Crystal & Space group & Case & Functional & Maximum first-shell bond length around gallium [Å] & ε$_{⊥}$ (normal to the (010) plane) [%] \\
\hline
Sc-Pt-Ga compound Sc$_{3}$Pt$_{2}$Ga & Immm, orthorhombic & (010) biaxial strain, ε = +1% & DFT-r2SCAN & 3.588 & -1.123 \\